Calculations on szomolnokite (FeSO4·H2O) in C2/c with r2SCAN+U yield a total magnetic moment per atom of 0.00 μ_B/atom. With r2SCAN+rVV10, we obtain for La<sub>6</sub>Au<sub>2</sub>NS in P2<sub>1</sub>/c a lanthanum 5d density of states at the Fermi energy per eV per lanthanum atom of 0.94, a lanthanum 4f density of states at the Fermi energy per eV per lanthanum atom of 0.088, a gold 5d density of states at the Fermi energy per eV per gold atom of 0.074, a nitrogen 2p density of states at the Fermi energy per eV per nitrogen atom of 0.063 and a sulfur 3p density of states at the Fermi energy per eV per sulfur atom of 0.038. With r²SCAN, we obtain for BaMgPtGa2 in Imm2 an unscreened Drude plasma frequency ħω_p of 4.21 eV, a minimum unscreened ħω_p over polarizations of 3.80 eV, a first (lowest) plasmon energy of 11.47 eV, a −ε<sub>1</sub>/ε<sub>2</sub> at 633 nm of 0.53, an α<sub>s</sub> (opaque sample) of 38 % and a VLT (10 nm film) of 29 %. Calculations on ScSI in Pmmn with r2SCAN+rVV10 yield a mean Bader effective charge Q<sub>B</sub> of Sc of 1.85 e, a mean Bader effective charge Q<sub>B</sub> of S of -1.26 e and a mean Bader effective charge Q<sub>B</sub> of I of -0.59 e. Calculations on AgInCl4 in I-4 (at 6 GPa) with PET-MAD-S 1.6+D3(BJ) (machine-learned potential) yield a lowest Γ-point phonon frequency excluding acoustic modes (imaginary reported as negative) of 32.91 1/cm. Calculations on CsSrP in P4/nmm with r²SCAN yield an average electron effective mass of 0.28 m_0. Calculations on Na<sub>3</sub>PaHf<sub>2</sub>S<sub>6</sub> in C2/m with r²SCAN yield a (ρλ)_max (worst transport axis) of 210 ×10⁻¹⁶ Ω m². Calculations on Ba<sub>2</sub>HI<sub>2</sub>Cl in P-4m2 with r2SCAN+rVV10 yield an electron density-of-states effective mass of 0.55 m_0, a conduction band effective density of states N<sub>c</sub> at 300 K of 1e+19 cm^-3, an E<sub>CB2</sub> − E<sub>CB1</sub> of 0.53 eV, a m<sub>h</sub>* of 2.7 m_0, a hole DOS effective mass of 5.8 m_0 and an effective density of states in the valence band at 300 K of 3.5e+20 cm^-3. With r²SCAN, we obtain for SiO2 in Cmcm a ΔH<sub>f</sub> of -3.00 eV atom⁻¹. When SiO2 (alpha, P3121) is measured, the formation enthalpy is -910.94 kJ/mol (298 K). With HSE, we obtain for TbTmS<sub>2</sub>Br<sub>2</sub> in Pmm2 (remark: 4f levels left out) a computed electronic band gap of 3.75 eV. Calculations on Sc3ZrBi2 in P-4m2 with r²SCAN yield an elastic tensor component C<sub>11</sub> of 107 GPa, an elastic tensor component C<sub>12</sub> of 60.2 GPa, an elastic tensor component C<sub>13</sub> of 50.1 GPa, an elastic tensor component C<sub>33</sub> of 137 GPa, an elastic tensor component C<sub>44</sub> of 31.3 GPa and an elastic tensor component C<sub>66</sub> of 64.1 GPa. Calculations on La2Ir4BiSb3 in P-4m2 with r²SCAN yield a net μ<sub>spin</sub> (SOC) of 0.69 μB per formula unit. Calculations on LaIr2B2N in I4/mmm with optB88-vdW yield a volume per atom of 13.1 Å³ per atom. With PBEsol+DMFT, we obtain for Sc<sub>2</sub>TaMn<sub>2</sub> in Cmmm a largest paramagnetic-state d-shell local moment at long times of 0.772 Bohr magnetons, a highest instantaneous on-site magnetic moment of the d electrons of 2.120 Bohr magnetons and a ratio of the quasiparticle effective mass to the band mass of 1.628. Calculations on the (001) surface of Zr2Co2In in P4/mbm with r²SCAN yield a γ<sub>surf</sub> of 1.79 J/m². With r2SCAN+U, we obtain for Nd<sub>7</sub>Mn<sub>9</sub>O<sub>28</sub> in Pm a volume per atom of 11.7 Å³ per atom.